DFT results

| Formula | Space group | Functional | Remark | Result | measured |
|---|---|---|---|---|---|
| tetragonal Li₂PbTa₂O₇ | No. 139 | r2SCAN meta-GGA | - | energy above hull 25 meV/atom; cohesive energy 6.13 eV/atom; density 8.09 g/cm³; formation energy with spin-orbit coupling -2.618 eV/atom | - |
| orthorhombic Na₂MnSi₂O₆ | No. 58 | r²SCAN+U | - | energy above hull 14 meV/atom; density 3.22 g/cm³ | - |
| LiScSi₂O₆ pyroxene | No. 15 | r2SCAN meta-GGA | - | energy above hull 0.0 meV/atom; cohesive energy 6.37 eV/atom; density 3.07 g/cm³ | - |
| triclinic C₈H₈ClN₃O₅Ru | No. 2 | r²SCAN+rVV10 | - | energy above hull 246 meV/atom; cohesive energy 4.93 eV/atom; density 2.13 g/cm³ | - |
| triclinic RbH₂ICl₈ | No. 2 | r²SCAN+rVV10 | - | energy above hull 32 meV/atom; cohesive energy 2.20 eV/atom; density 2.51 g/cm³; formation energy with spin-orbit coupling -0.745 eV/atom | - |
| tetragonal Cs₂RbZrOF₅ | No. 107 | r2SCAN meta-GGA | - | energy above hull 8 meV/atom; cohesive energy 4.86 eV/atom; density 4.30 g/cm³ | - |
| LiInBr4 | C2/m | r²SCAN+rVV10 | - | energy above hull 2 meV/atom; cohesive energy 2.95 eV/atom; density 4.49 g/cm³ | - |
| monoclinic TaVSe₃ | No. 12 | r²SCAN+rVV10 | - | energy above hull 196 meV/atom; cohesive energy 5.10 eV/atom; density 7.21 g/cm³; formation energy with spin-orbit coupling -0.824 eV/atom | - |
| tetragonal BaYS₂F | No. 123 | r²SCAN+rVV10 | - | energy above hull 48 meV/atom; cohesive energy 5.72 eV/atom; density 4.18 g/cm³ | - |
| orthorhombic Sr₂VMoO₆ | No. 47 | r²SCAN+U | - | energy above hull 25 meV/atom; density 5.67 g/cm³ | - |
| tetragonal NaDyCu₂F₈ | No. 97 | r2SCAN meta-GGA | 4f levels left out | energy above hull 0.0 meV/atom; density 5.26 g/cm³; net moment without 4f moments 0.00 μB per formula unit | - |
| Rb2BePo2 | Ibam | r²SCAN+rVV10 | - | energy above hull 0.0 meV/atom; cohesive energy 2.85 eV/atom; density 5.22 g/cm³; formation energy with spin-orbit coupling -0.671 eV/atom | - |
| Ba2(CN2)BrCl | Cm | r²SCAN+rVV10 | - | energy above hull 11 meV/atom; cohesive energy 5.28 eV/atom; density 4.02 g/cm³ | - |
| CaZnSi₂O₆ clinopyroxene | - | r2SCAN meta-GGA | - | energy above hull 10 meV/atom; cohesive energy 5.87 eV/atom; density 3.85 g/cm³ | - |
| BaGeSe2 | C2/c | r²SCAN+rVV10 | - | energy above hull 154 meV/atom; cohesive energy 4.17 eV/atom; density 4.80 g/cm³ | - |
| monoclinic C₈H₁₀N₄O₂ | No. 14 | r²SCAN+rVV10 | - | energy above hull 283 meV/atom; cohesive energy 4.72 eV/atom; density 1.60 g/cm³ | - |
| tungsten bronze Ba₃TiNb₄O₁₅ | - | r2SCAN meta-GGA | - | energy above hull 12 meV/atom; cohesive energy 6.61 eV/atom; density 5.60 g/cm³ | - |
| Bi2FeGaO6 | P1 | r²SCAN+U | - | energy above hull 20 meV/atom; density 7.95 g/cm³; formation energy with spin-orbit coupling -1.551 eV/atom | - |
| monoclinic Cu₂Mn₃O₈ | No. 12 | r²SCAN+U | - | energy above hull 13 meV/atom; density 5.33 g/cm³ | density = 5.23 g/cm³ (monoclinic, single crystal, directly measured density, not X-ray) |
| Ac3PuO7 | Cmcm | r²SCAN+U | - | energy above hull 0.0 meV/atom; density 8.94 g/cm³ | - |
| Na2Mn(SO4)2·4H2O | P21/c | r²SCAN+U | - | energy above hull 0.0 meV/atom; density 2.40 g/cm³ | - |
| Sr3CoTaO7 | Fmm2 | r²SCAN+U | - | energy above hull 40 meV/atom; density 6.27 g/cm³; formation energy with spin-orbit coupling -2.875 eV/atom | - |
| Li3Cu3Ta2S8 | I222 | r2SCAN meta-GGA | - | energy above hull 35 meV/atom; cohesive energy 4.52 eV/atom; density 3.92 g/cm³; formation energy with spin-orbit coupling -1.018 eV/atom | - |
| tetragonal VCrGa | No. 107 | r2SCAN meta-GGA | - | energy above hull 0.0 meV/atom; cohesive energy 3.87 eV/atom; density 6.93 g/cm³ | - |